DFT results

crystal; space group; case; functional; remark; result
AsIrSb; P21/c; substitutional sulfur on the arsenic site (SAs), in the growth that favours it most; r2SCAN with HSE06 band edges; further charges may be stable; E_form (EF at midgap) 0.57 eV
layered perovskite F4K2Ni; -; at 300 K; r2SCAN+U; -; "median free path ℓ of the phonons that carry heat 12 nm; v_median of heat-carrying phonons 2.6 km/s; median lifetime of heat-carrying phonons 3.6 ps"
Ag2Au4Sb; I4/mmm; -; r2SCAN; -; bandgap calculated with spin–orbit coupling (SOC) 0.00 eV
TlAgZn2S4; I-42m; -; DD-RSH-CAM with spin-orbit coupling; -; theoretical difference between the lowest direct and fundamental band gaps (E_dir − Eg) in DD-RSH-CAM 0.00 eV
S3SiY; P21/c; -; r2SCAN; -; "EFG tensor eigenvalue Vzz for Y -5.00 ×10²¹ V/m²; η of the EFG at Y 0.82; EFG tensor eigenvalue Vzz for Si -3.56 ×10²¹ V/m²; η of the EFG at Si 0.33"
P-4m2 Ga2AsP(100) [zincblende (110)] on Cm ScAl3N4(010) [wurtzite (11-20)]; -; -; r2SCAN+rVV10 with HSE06 band edges; -; "VBM of Ga2AsP relative to ScAl3N4 1.97 eV; CBM of Ga2AsP relative to ScAl3N4 -1.31 eV"
CaK4NaNi6O12; P1; -; r2SCAN+U; -; crystallographic density Dx 3.71 g/cm3
Cu2Ti3Zn; P2/m; -; r2SCAN; -; "titanium 3d density of states at the Fermi energy per eV per titanium atom 0.83; copper 3d density of states at the Fermi energy per eV per copper atom 0.11; zinc 3d density of states at the Fermi energy per eV per zinc atom 0.016"
Ni2PtSi4; R-3m; at 3 GPa; r2SCAN; -; softest optical mode frequency at q = 0 (negative if unstable) 73.50 cm^-1
Bi2Mn6Ni; P-62m; -3% biaxial strain in the (10-10) plane; rev-vdW-DF2; doubtful; spin polarization near EF 23.70 %
GeNi4P3Y2; P-4m2; -; r2SCAN; -; maximum ρλ over the transport axes 25.4 ×10⁻¹⁶ Ω m²
Fe2RhV; I4/mmm; -; r2SCAN; doubtful; atomic volume 12.9 Å3/atom
monoclinic ZrO2; P21/c; Co on Zr's site; r2SCAN with HSE06 band edges; -; photoluminescence linewidth at room temperature for recombination of a conduction-band electron with the defect in charge state -1 0.60 eV
Sc3Te4; R3m; -; r2SCAN+rVV10; -; ΔHf -1.37 eV per atom
F12NaRb2Sc3; R-3m; -; HSE06; -; "theoretical min. direct gap 8.41 eV; bandgap calculated with spin–orbit coupling (SOC) 8.33 eV"
SnSr4Te5; I4/mmm; +0.75% uniaxial strain along [001]; HSE06; -; theoretical band gap Eg 1.21 eV